Computed values

ReTaHf2S4Se4 [C2/m, no. 12] | rVV10 | unit cell volume (24 atoms): 529.8 Å³
Sr2Ga3Si [Fmmm] | DFT (r2SCAN) | volume of the unit cell: 1189 Å³ | number of atoms in the cell: 48